At the r²SCAN level, CdSr₃Li [Cmcm, No. 63] shows a N(EF) of 1.03 per eV per atom.
According to r²SCAN, Mn₄ZrAs₂ [P4₂/mnm, No. 136] has a N(EF) of 0.72 per eV per atom.
At the r²SCAN level, Ga₇AgCa₂ [P4mm, No. 99] shows a N(EF) of 0.22 per eV per atom.
According to r²SCAN, Ga₂Mg₂CaBa [P3̄m1, No. 164] has a N(EF) of 0.51 per eV per atom.
At the r²SCAN level, Ba₂PdCmO₆ [Fm3̄m, No. 225] shows a N(EF) of 0.27 per eV per atom.
According to r²SCAN, ordered ScSe₀.₂₅S₀.₇₅ [Pm3̄m, No. 221] has a N(EF) of 0.54 per eV per atom.
At the r²SCAN level, CuP4 [P21/c] shows a N(EF) of 0.31 per eV per atom.
At the r²SCAN level, PdAu3Zn [P-1] shows a N(EF) of 0.30 per eV per atom.
According to r²SCAN, chromium tetraboride (CrB₄) [Pnnm, No. 58] has a N(EF) of 0.072 per eV per atom.
According to r²SCAN, Y5SnGe2 [I4/mcm] has a N(EF) of 0.65 per eV per atom.
At the r²SCAN level, GaPd₃Ca₄ [Pmm2, No. 25] shows a N(EF) of 0.32 per eV per atom.
According to r²SCAN, Nb₄CaO₈ [Cm, No. 8] has a N(EF) of 0.23 per eV per atom.
At the r²SCAN level, Ni₂BaAsP [I4mm, No. 107] shows a N(EF) of 0.69 per eV per atom.
At the r²SCAN level, PtMgY [Pnma, No. 62] shows a N(EF) of 0.49 per eV per atom.
At the r²SCAN level, Pt2Ag5Au5 [C2/m] shows a N(EF) of 0.25 per eV per atom.
At the r²SCAN level, Ga₅La [I4/mmm, No. 139] shows a N(EF) of 0.24 per eV per atom.